WC run on Ca2NiN2 in I4/mmm finished: computed largest gap near E_F = 0.240 eV, computed E_gap (HOMO-LUMO) = 0.240 eV
vdW-DF2 run on y-yttrium disilicate, point defect Cd(Y), site fraction 1/8 finished: computed largest gap near E_F = 4.689 eV, computed E_gap (HOMO-LUMO) = 0.015 eV
HSE06 hybrid DFT run on titanite-type CaGe2O5 in C2/c, substitutional vanadium impurity at the Ca site, site fraction 1/4 finished: computed largest gap near E_F = 2.251 eV, computed E_gap (HOMO-LUMO) = 1.998 eV, total spin moment m_s of the cell = 3 μB, largest atomic spin magnetic moment = 2.399 μB
DFT (PBEsol) run on Ba2LaTaO6 in C2/m, Rb substituting for Ba, 25% Rb finished: computed largest gap near E_F = 3.702 eV, computed E_gap (HOMO-LUMO) = 0.000 eV
HSE06+D3(BJ) run on InGa3TeSe3 in P1, point defect Zn(Ga) (next to 1 Ga, 2 Se and 1 Te), site fraction 1/12 finished: computed largest gap near E_F = 1.064 eV, computed E_gap (HOMO-LUMO) = 0.000 eV
HSE06 hybrid DFT run on lanthanum(III) tungstate in C2/c, point defect Pb(W) (4-fold site), site fraction 1/6 finished: computed largest gap near E_F = 2.823 eV, computed E_gap (HOMO-LUMO) = 2.823 eV, total spin moment m_s of the cell = 2 μB, largest atomic spin magnetic moment = 0.569 μB
TASK run on Sr2Hf3S8 in C2/m, point defect Cl(S) (site 1 of 3), site fraction 1/16 finished: computed largest gap near E_F = 2.654 eV, computed E_gap (HOMO-LUMO) = 0.000 eV
r2SCAN meta-GGA run on Na6OTe2 in P-3m1, neutral point defect V(Na), calculated in a cell of 27 atoms (remark: doubtful: the moment doesn't fit the electron count, so bands are partly filled on this k-mesh) finished: computed largest gap near E_F = 2.108 eV, computed E_gap (HOMO-LUMO) = 0.000 eV